First-principles data

| compound | symmetry | functional | energy relative to the I-42m ordering [meV per atom] |
|---|---|---|---|
| Na2CuSbS4 | Pmm2 | PET-OMat-S (machine-learned potential) | 108.5 |